DFT results

Q: What does DFT-r2SCAN give for HoCu2Ge2 (space group I4/mmm)?
A: The reflection dip wavelength λ_dip is 510 nm and the minimum reflectance of the dip is 44 %.

Q: What does r²SCAN+rVV10 give for LiAgAt2 (space group P3m1)?
A: The formation energy is -0.61 eV/atom.

Q: What does DFT-r2SCAN give for La7Ni3 (space group P63mc)?
A: The centroid of the La-projected phonon DOS is 72 1/cm and the centroid of the Ni-projected phonon DOS is 96 1/cm.

Task: estimate the DFT-r2SCAN result for Ca5Pd4Pt (space group P4/mmm).
Answer: formation energy -0.72 eV/atom

Q: What does DFT-r2SCAN give for K2MgH4 (space group I4/mmm) (remark: without LO-TO splitting)?
A: The highest phonon wavenumber at q = 0 (without LO–TO splitting) is 1187 1/cm.

Q: What does DFT-r2SCAN give for TaAlB (space group Cmcm)?
A: The C11 is 306 GPa, the C12 is 146 GPa, the C13 is 172 GPa, the C22 is 305 GPa, the C23 is 123 GPa and the C33 is 382 GPa.

Task: estimate the r²SCAN+rVV10 with HSE06 band edges result for Fm-3m MgSe(100) on P21/c LaTaO4(100).
Answer: band offset VBM(MgSe) − VBM(LaTaO4) 2.97 eV and band offset CBM(MgSe) − CBM(LaTaO4) 0.50 eV

Q: What does DFT-r2SCAN give for ScMn2B2 (space group I4/mmm)?
A: The log-log slope of magnetic moment versus volume is 2.03 and the hydrostatic bulk modulus is 143 GPa.